Computed values

NaAgSnCl4 (space group #74) was studied in r2SCAN+rVV10, where its hole effective mass along the c axis equals 1.3 m_e, its hole effective mass along [010] equals 4.0 m_e and its m*h,a equals 4.5 m_e.
Within r2SCAN, CaY2BeO5 (space group #62) is found to have a ρ_calc of 5.08 g/cm3, a signed distance to the hull of all other phases (positive above) of 97 meV per atom and a cohesive energy of 6.58 eV per atom.
Within r2SCAN, Zr2PtCu (space group #11) is found to have a DOS(EF) (with SOC) of 0.68 per eV per atom and a cohesive energy with SOC of 5.74 eV per atom.
Within MS0, C2H3AuClN (space group P21/m) (at 1 GPa) is found to have a calculated energy band gap of 3.35 eV.
Ca2TaVO6(010) surface (space group #14) (outermost layer 2 O, subsurface Ca, from the bulk band edges) was studied in HSE06, where its surface ionization potential (IP) equals 5.58 eV.
RhPtNiGa (space group #216) ((110) biaxial strain, ε = +0.75%) was studied in HSE06, where its total magnetic moment per atom equals 0.34 μB per atom.
As_Ge or As_Si at the Si0.5Ge0.5/Ge(001) heterointerface (at a coverage of 1.55 × 10¹⁴ atoms cm⁻²) was studied in HSE06 (remark: the alloy is an ordered stand-in), where its relative energy when substituting for Ge in the bulk-like region of Ge (main interface site = 0) equals 0.15 eV, its relative energy when substituting for Ge in the first Si0.5Ge0.5 atomic layer (main interface site = 0) equals 0.03 eV, its ΔE (substituting for Ge in Si0.5Ge0.5 atomic layer 2, relative to the main interface site) equals 0.00 eV and its energy at the Ge site in bulk Si0.5Ge0.5 relative to the main interface site equals -0.06 eV.
Within r2SCAN+U, perovskite YTiO3 (space group Pnma) is found to have a hull distance of 0.0 meV per atom and a ρ_calc of 5.28 g/cm3.